Simulation summary

Task: estimate the SCAN result for Y2SrSe4 [P2/m, #10].
Answer: cell volume V (7 atoms) 212.1 Å³ and volume per atom 30.30 Å³

Task: estimate the PBEsol result for In2Au4Sb [R-3m, #166] (remark: doubtful: it relaxed to a cell whose proportions differ from the given one's by over 8%).
Answer: conventional cell volume (hexagonal axes) 446.2 Å³ and number of atoms in the cell 21

Task: estimate the r²SCAN+U result for SnMn3Li4O8 [C2/m, #12].
Answer: unit cell volume 313.0 Å³, number of atoms in the cell 32 and volume per atom 9.780 Å³

Task: estimate the r2SCAN result for CeZn6Al3 [P6/mmm].
Answer: unit cell volume 169.2 Å³ and number of formula units Z 1

Q: What does r2SCAN give for Ge2Si [P3m1, #156]?
A: The unit cell volume is 262.5 Å³, the number of atoms in the cell is 12 and the volume per atom is 21.88 Å³.

Q: What does HSE06 give for SnCdCu2S2Te2 [Fmm2, #42]?
A: The cell volume V is 824.4 Å³ and the number of atoms in the cell is 32.

Task: estimate the r²SCAN+D3 result for orthoferrite ytterbium ferrite [Pnma, #62].
Answer: cell volume V 217.0 Å³ and number of formula units Z 4

Q: What does r2SCAN give for Ti2Zr8Sb7 [P312, #149]?
A: The cell volume (17 atoms) is 368.9 Å³.

Q: What does HSE06 give for AlPtY2 [Amm2, #38]?
A: The unit-cell volume (Z = 2) is 188.0 Å³ and the volume per atom is 23.50 Å³.

Task: estimate the WC result for NiAs-type SnPt [P6_3/mmc, #194].
Answer: unit cell volume 80.98 Å³, number of formula units Z 2 and volume per atom 20.24 Å³

Task: estimate the PBE result for CoW3B3 [Cmcm, #63].
Answer: volume of the conventional unit cell (28 atoms) 290.6 Å³

Q: What does PET-MAD-S 1.6 (machine-learned potential) give for WHfSi4 [F222, #22]?
A: The volume of the conventional unit cell (24 atoms) is 348.0 Å³ and the volume per atom is 14.50 Å³.

Task: estimate the r2SCAN result for WS3 (tungsten trisulfide) [P4/ncc, #130].
Answer: unit cell volume (16 atoms) 404.1 Å³

Task: estimate the SevenNet-0 (machine-learned potential) result for HfSc2Ga4 [Immm].
Answer: volume of the unit cell (Z = 2) 264.1 Å³

Q: What does HSE06 give for MgZnSSe [Cm]?
A: The cell volume is 550.2 Å³, the number of formula units Z is 6 and the volume per atom is 22.92 Å³.

Task: estimate the r2SCAN result for Ba3Pb(BO3)3 [R-3].
Answer: conventional cell volume (hexagonal axes, Z = 6) 1414 Å³

Task: estimate the r2SCAN result for PtRu2Ti3 [P4/mmm, #123].
Answer: unit-cell volume 89.25 Å³ and number of atoms in the cell 6

Task: estimate the r²SCAN+U result for Li3Co2Mn3O8 [Fmm2].
Answer: volume of the unit cell 1204 Å³, number of formula units Z 8 and volume per atom 9.410 Å³

Task: estimate the PBE result for BiNbLi2O6 [R3, #146].
Answer: unit cell volume (hexagonal axes) 369.1 Å³ and number of formula units Z 3

Q: What does PBEsol give for TaScCa2O6 [R3, #146]?
A: The unit cell volume (hexagonal axes) is 369.9 Å³ and the number of formula units Z is 3.

Task: estimate the HSE06 result for AlLuMgO4 [R3m, #160].
Answer: volume of the unit cell (hexagonal axes, Z = 3) 241.4 Å³

Task: estimate the MEAM (force field) result for Fe3Mn [P4/mmm, #123].
Answer: volume of the conventional unit cell 47.40 Å³ and number of formula units Z 1

Task: estimate the MACE-MPA-0 (machine-learned potential) result for Rh2Al [I4/mmm, #139].
Answer: cell volume V 83.28 Å³, number of atoms in the cell 6 and volume per atom 13.88 Å³

Q: What does r²SCAN+U+rVV10 give for K2CaVCl6 [Fm-3m]?
A: The volume of the unit cell is 1070 Å³ and the number of atoms in the cell is 40.